* tetragonal BrHg3I2 (I4/mmm): r²SCAN+rVV10 total magnetic moment 0.00 μB/formula unit
* orthorhombic F20Mg7Zn3 (Pmn21): r2SCAN meta-GGA total magnetic moment 0.00 μB/formula unit
* tetragonal Mn2NiReSi4Y2 (I-4): vdW-DF2 (remark: another spin order may be lower) total magnetic moment 3.85 μB/formula unit
* tetragonal N4V5 (I4/m): r2SCAN meta-GGA total magnetic moment 0.00 μB/formula unit
* trigonal BHf2NaS2 (P-3m1): r2SCAN meta-GGA total magnetic moment 0.00 μB/formula unit
* hexagonal B6FeV2 (P6/mmm): DFT (PBE) total magnetic moment 0.00 μB/formula unit
* hexagonal NdO4P (P6222): r2SCAN meta-GGA (remark: 4f moments left out) total magnetic moment 0.00 μB/formula unit
* trigonal SSeTe2V2 (P3m1): DFT-LDA (remark: another spin order may be lower) total magnetic moment 0.58 μB/formula unit
* cubic Ir4SrTh (F-43m): r2SCAN meta-GGA total magnetic moment 0.00 μB/formula unit
* CuInF4 (Cmmm): BLYP total magnetic moment 0.16 μB/formula unit
* orthorhombic Cd4RbSr (Imm2): r2SCAN meta-GGA total magnetic moment 0.00 μB/formula unit
* tetragonal AlCaLaO4 (I4mm): HSE06 hybrid DFT total magnetic moment 0.00 μB/formula unit
* hexagonal Gd2O2S (P-3m1): HSE03 (remark: other calculations of this phase find no net moment) total magnetic moment 14.0 μB/formula unit
* orthorhombic CdCu2Se4Ti (Pmn21): HSEsol total magnetic moment 0.00 μB/formula unit
* orthorhombic AuCuK2S4 (Amm2): r2SCAN meta-GGA total magnetic moment 0.00 μB/formula unit
* NH4K3I4 (I-43m): r²SCAN+rVV10 total magnetic moment 0.00 μB/formula unit
* orthorhombic LaN3W (Ima2): r2SCAN meta-GGA total magnetic moment 0.00 μB/formula unit
* Ti4V3 (P21/m): r2SCAN meta-GGA total magnetic moment 0.00 μB/formula unit
* Co6OF11 (Amm2): r²SCAN+U total magnetic moment 1.00 μB/formula unit
* tetragonal CrS2 (I-42d): DFT (PBE) total magnetic moment 2.00 μB/formula unit
* monoclinic Ir14Mo10Ru15Zn21 (C2/m): r2SCAN meta-GGA total magnetic moment 0.00 μB/formula unit
* tetragonal KLaO6Ru2 (P4/mmm): r2SCAN meta-GGA (remark: another spin order may be lower) total magnetic moment 4.01 μB/formula unit
* orthorhombic O4SnZr (Pca21): r2SCAN meta-GGA total magnetic moment 0.00 μB/formula unit
* trigonal Pt2Se5Te3V2 (P3m1): r²SCAN+rVV10 (remark: another spin order may be lower) total magnetic moment 2.52 μB/formula unit
* D022 Al3Ti: r2SCAN meta-GGA total magnetic moment 0.00 μB/formula unit
* cubic MnNi7 (Fm-3m): DFT-LDA total magnetic moment 6.92 μB/formula unit